Q: What does r²SCAN+D3(BJ) give for HfTe2 (P6_3mc)?
A: The average volume per atom is 31.2 A^3/atom.

Q: What does r²SCAN give for AgMn3Cr8S16 (R3m)?
A: The magnetic moment is 1.36 μ_B/atom.

Task: estimate the r²SCAN result for Ba2CaPt4Ga3 (P-4m2).
Answer: bare intraband plasma frequency ħω_p 3.86 eV, minimum unscreened ħω_p over polarizations 3.15 eV, lowest plasmon energy 11.97 eV, −ε1/ε2 at 633 nm 0.30, opaque-surface solar absorptance α_sol 44 % and visible light transmittance of a 10 nm film 41 %

Task: estimate the r²SCAN result for α-CoC4N6.
Answer: computed derivative of the smallest direct gap with respect to ln V -0.57 eV, logarithmic volume derivative of the magnetic moment 0.02 and bulk modulus (K) 8.4 GPa

Q: What does r²SCAN+rVV10 with HSE06 band edges give for Pm-3m MgPd(100) on 6H SiC(10-10) (remark: this method failed a lab check: a barrier's change between two metals on one substrate)?
A: The Ec − EF at the interface is 1.52 eV and the EF − Ev at the interface is 1.40 eV.

Q: What does r²SCAN give for monoclinic Ag2Te?
A: The abs. cross section per particle volume (small sphere in water, 400–700 nm) is 8.6 μm²/μm³ and the abs. cross section per particle volume (small sphere in water, 700–1350 nm) is 1.8 μm²/μm³.

Q: What does r²SCAN+rVV10 give for SnMn2S6 (P-3m1)?
A: The formation energy per atom is -0.76 eV per atom.

Q: What does r²SCAN give for Ni2PdSn4 (R-3m)?
A: The abs. cross section per particle volume (small sphere in water, 400–700 nm) is 13 μm²/μm³ and the abs. cross section per particle volume (small sphere in water, 700–1350 nm) is 5.2 μm²/μm³.